First-principles data

We ran r2SCAN+rVV10 on TcCl₄ (space group #61) and found that its energy above hull (E_hull) is 0.0 meV atom⁻¹, its atomization energy per atom is 3.42 eV per atom and its mass density is 3.28 g/cc. When it is measured, the density is 3.3 g/cm³.